DFT results

DFT-r2SCAN predicts that tetragonal Zr2TiIn [P4/mmm] has a bulk modulus of 95 GPa.